Calculated properties

[r²SCAN] Sc2Rh4GaSn in R-3m: perceptual lightness L* = 71, a* coordinate in CIELAB color space = 8, CIELAB b* = 0.00, C* (CIELAB color) = 8